melt-quenched amorphous Se-Te-Sb (39 at.% Te and 13 at.% Sb, balance Se) was studied in r²SCAN+rVV10 (remark: a learned potential made the glass), where its harmonic heat capacity (500 K) equals 0.238 J/(g K) and its harmonic heat capacity (600 K) equals 0.239 J/(g K).

melt-quenched amorphous SiCaON (34.4 at.% Si, 6.1 at.% Ca, 28.6 at.% O and 30.9 at.% N) was studied in r²SCAN+rVV10 (remark: a learned potential made the glass), where its harmonic heat capacity (500 K) equals 0.937 J/(g K) and its harmonic heat capacity (600 K) equals 0.999 J/(g K).